[LDA] ZrSn2S5Se [Cm], sheet, layer count 2: surface ionization energy = 6.28 eV
[r²SCAN with hybrid band edges] amorphous La0.9Sc0.1O1.5/Si (remark: a learned potential made the glass; this method failed its lab check): electron barrier = 1.607 eV, hole barrier = 2.267 eV
[r2SCAN] AgCuCdSiSe4 [I-4]: band edge's slope at 300 K (valence edge at a fixed lattice) = 0.02 meV/K, band edge's zero point shift (valence edge at a fixed lattice) = 21 meV, band edge's shift at 300 K (valence edge at a fixed lattice) = 20 meV
[r2SCAN] CaIrGe2 [Immm]: permittivity at 633 nm (ε1) = -1.9, permittivity at 633 nm (ε2) = 14
[r2SCAN] Y3Au3Sb4 [I-43d], (321) surface (remark: may be polar): surface energy = 0.97 J/m²
[Meep, on r²SCAN] Ba2Zn2Ge3 [C2/m]: wire-grid extinction ratio at 193 nm = 9.3 dB, wire-grid transmittance at 193 nm = 25 %
[r²SCAN+rVV10] MoxSi1−xS2 (x = 0.923) [R3m], random alloy: mixing energy = 29.6 meV/atom, interaction parameter = 1.251 eV per shared site, density = 4.71 g/cm³, volume above Vegard's law = 0.9 %
[HSE06] α-Al2O3 [R-3c], Cl-Mg pair (Cl_O–Mg_Al) (remark: the host may rearrange around Cl_O(-1)): binding energy (positive if they attract) (Fermi level at the conduction band's bottom) = 0.14 eV
[PBEsol] Y2C electride [R-3m], -0.75% equibiaxial strain in (10-10): density of states within about 0.2 eV of the Fermi level = 0.929 states/eV per atom, mean Fermi velocity = 2.290 10⁵ m/s, energy relative to the unstrained cell = 1.001 meV/atom, mean in-plane stress, positive in tension = -0.968 GPa
[PBEsol] KTlPb2Br6 [R3]: hole mass (harmonic mean over directions) = 0.406 m_e, shear modulus (Hill average) = 4.86 GPa, Young's modulus (Hill average) = 13.50 GPa, elastic constant C11 = 29.44 GPa, elastic constant C12 = 20.42 GPa
[r2SCAN] Sr6PdAg [P-31c]: field gradient Vzz (Sr) = -5.10 ×10²¹ V/m², field gradient's asymmetry (Sr) = 0.26, quadrupole coupling size (Sr) = 37.6 MHz, highest NQR line (Sr) = 6.24 MHz, field gradient Vzz (Pd) = 0.73 ×10²¹ V/m², field gradient's asymmetry (Pd) = 0.00
[r2SCAN] LaGdO2 [R-3m]: volume = 15.9 Å³ per atom